DFT results

Calculations on BaSiO3 (space group P-1) with r²SCAN shifted to the HSE06 gap yield an onset of direct absorption at 1 per μm of 6.64 eV, a calculated onset above band gap of 0.70 eV, an onset of direct absorption at 10 per μm of 7.55 eV, a direct absorption at 589 nm of 0.00 per μm and an efficiency of an ideal solar cell 0.5 μm thick by direct absorption of 0.0 %.

Calculations on monoclinic C12H18CuN4O4 (space group P2_1) with r²SCAN+rVV10 shifted to the HSE06 gap yield an onset of direct absorption at 1 per μm of 3.41 eV, a calculated onset above band gap of 0.05 eV, an onset of direct absorption at 10 per μm of 4.50 eV, a direct absorption at 589 nm of 0.00 per μm and an efficiency of an ideal solar cell 0.5 μm thick by direct absorption of 0.7 %.